DFT results

Task: estimate the r²SCAN+rVV10 result for FrNpS2 (space group P63/mmc).
Answer: formation energy -1.9 eV per atom